With r2SCAN+D3(BJ), we obtain for Te₂Ti₃ (No. 139) an atomic volume of 21.5 Å³ per atom.

With DFT (r2SCAN), we obtain for Ti2NbMn (P4/mmm) a G-modulus of 54.8 GPa, an elastic modulus (E) of 147 GPa, a lateral contraction ratio ν of 0.34, a volumetric mass density of 6.58 g/cm^3, a hydrostatic bulk modulus of 157 GPa and a universal anisotropy index A^U of 1.0.

Calculations on C₅H₅Ag₂Cl₂NS (No. 14) with r2SCAN+rVV10 yield an electron effective mass m* of 6.20 mₑ.

Calculations on Ca₂Ga₅Rh₃ (No. 72) with DFT (r2SCAN) yield an imaginary part of the interband dielectric function at 3 eV of 10 and an imaginary part of the interband dielectric function at 5 eV of 6.7.

Calculations on K2NiSe2 (Immm) with r2SCAN+rVV10 yield an energy above hull (E_hull) of 0.0 meV atom⁻¹, an E_coh of 3.40 eV/atom and a volumetric mass density of 3.91 g/cm^3.

With DFT (r2SCAN), we obtain for AgCl₆V (No. 148) an in-plane electron effective mass m*_ab of 1.2 mₑ and an effective mass of electrons along the crystallographic c axis of 3.4 mₑ.

With DFT (r2SCAN), we obtain for the 197Au Mössbauer resonance in half-Heusler AuErSn (No. 216) a quadrupolar splitting for Au of 0.00 mm/s.

With DFT (r2SCAN), we obtain for Cu₂PdPt (No. 160) a DOS at E_F with SOC of 0.42 per eV per atom.

Calculations on CsEuHgTe₃ (No. 63) with r2SCAN+rVV10 yield an absolute value of the spin moment μ_S at the Eu site (SOC included) of 6.57 Bohr magnetons.

With r2SCAN+rVV10, we obtain for Cs3LaU2Se9 (P-3m1) an EFG V_zz (La) of -1.70 ×10²¹ V/m², an EFG asymmetry parameter η at the La site of 0.00, a magnitude of C_Q(La) of 8.47 MHz and a highest nuclear quadrupole resonance frequency of lanthanum of 1.81 MHz.

Calculations on Al₂C₂Hf₃V (No. 156) with DFT-PBEsol (remark: doubtful: the average over energy may be far from the value at the Fermi level itself, and can even change the other way) yield a DOS within ~0.2 eV of E_F of 0.458 states/eV per atom.

With r2SCAN+D3(BJ), we obtain for C₂H₉N₄O₄Bi (No. 9) a calculated minimum vertical band gap of 3.989 eV.

Calculations on an Au interstitial (Auᵢ) in anatase O₂Ti (in the growth that favours it most) with r2SCAN with HSE06 band edges (remark: further charges may be stable) yield a defect formation energy ΔH_D,q (q = +3, E_F = E_V) of -3.38 eV.

With N12-SX, we obtain for Au₂F₁₂Sr (No. 115) a calculated minimum vertical band gap of 4.146 eV.

Calculations on alpha-CTa₂ (+1.12% shear strain between [1-100] and [0001]) with DFT-PBEsol (remark: doubtful) yield a mean carrier speed at the Fermi energy of 4.054 10⁵ m/s.

With r2SCAN+rVV10, we obtain for P21/c MoO2(010) on C2/m Ga2O3(100) (remark: this method failed a lab check: work of separation) a work of separation of 0.314 J/m^2.